Simulation summary

compound	symmetry	case	functional	result
monoclinic LaGaZn	C2/m, No. 12	-	DFT (PBEsol)	lowest optical phonon at the zone centre (negative if imaginary) 63.86 cm⁻¹; electron-phonon coupling constant λ 0.295; electrons' mean free path at 300 K 6.782 nm
cubic HfFe5	F-43m, No. 216	-	HSE06 hybrid DFT	lowest optical phonon at the zone centre (negative if imaginary) 156.0 cm⁻¹
monoclinic Mg2BeHg3Se3Te3	Cm, No. 8	-	PET-MAD-S 1.6 (machine-learned potential)	lowest optical phonon at the zone centre (negative if imaginary) 25.39 cm⁻¹
rhombohedral Li3VS3Te	R3m, No. 160	-	SevenNet-l3i5 (machine-learned potential)	lowest optical phonon at the zone centre (negative if imaginary) 61.16 cm⁻¹
rhombohedral Ga5N3Sb2	R3m, No. 160	-	PET-OMat-S (machine-learned potential)	lowest optical phonon at the zone centre (negative if imaginary) -27.74 cm⁻¹
In3GaP2Sb2	R3m	-	r2SCAN meta-GGA	lowest optical phonon at the zone centre (negative if imaginary) 32.06 cm⁻¹
trigonal B3P2N	P3m1, No. 156	-	DFT (PBEsol)	lowest optical phonon at the zone centre (negative if imaginary) 136.7 cm⁻¹
Nb2CrZn	P4/mmm	on the lattice of Nb2MoZn	r2SCAN meta-GGA	lowest optical phonon at the zone centre (negative if imaginary) 112.7 cm⁻¹
orthorhombic Be2C3	Pnnm, No. 58	uniaxial strain ε = +3.6% along [010]	DFT (PBEsol)	lowest optical phonon at the zone centre (negative if imaginary) 245.8 cm⁻¹; mean electronic relative permittivity 7.609; long-wavelength refractive index (mean over directions) 2.758
RbLi2SeCl	I4mm	-	PET-OMAD-S (machine-learned potential)	lowest optical phonon at the zone centre (negative if imaginary) 63.67 cm⁻¹
Si2HCl5	P21/c	at 1.5 GPa	r2SCAN+D3(BJ)	lowest optical phonon at the zone centre (negative if imaginary) 18.40 cm⁻¹
monoclinic C16H6S6	C2/c, No. 15	at 1.5 gigapascals	rVV10	lowest optical phonon at the zone centre (negative if imaginary) 38.75 cm⁻¹